Compound	Functional	Remark	Result
KHoS2(10-11) on Si(100)	r2SCAN+rVV10 with HSE06 band edges	4f levels left out	VBM of KHoS2 relative to Si -1.84 eV
Cs2TeCl6(110) on PbSe(110)	r2SCAN+rVV10 with HSE06 band edges	-	VBM of Cs2TeCl6 relative to PbSe -2.15 eV
R-3c GaF3(10-14) on Fm-3m HfO2(110)	r2SCAN+rVV10 with HSE06 band edges	-	VBM of GaF3 relative to HfO2 -3.11 eV; CBM of GaF3 relative to HfO2 -0.78 eV
SnO2(110) on Rb2PtS2(013), fit 3	r2SCAN+rVV10 with HSE06 band edges	-	VBM of SnO2 relative to Rb2PtS2 -2.48 eV; CBM of SnO2 relative to Rb2PtS2 -2.03 eV
ZnSiAs2(101) on AgGaS2(101)	r2SCAN+rVV10 with HSE06 band edges	this method missed its lab check	VBM of ZnSiAs2 relative to AgGaS2 0.69 eV
Bi2OS2(001) on HfSe2(0001)	r2SCAN+rVV10 with HSE06 band edges	-	VBM of Bi2OS2 relative to HfSe2 0.297 eV; CBM of Bi2OS2 relative to HfSe2 0.238 eV
CuBS2(101) on MgTe2(100)	r2SCAN+rVV10 with HSE06 band edges	-	VBM of CuBS2 relative to MgTe2 0.253 eV; CBM of CuBS2 relative to MgTe2 1.25 eV
C2/m Ga2O3(100) on F-43m CdS(100)	r2SCAN+rVV10 with HSE06 band edges	-	VBM of Ga2O3 relative to CdS -1.91 eV; CBM of Ga2O3 relative to CdS 0.148 eV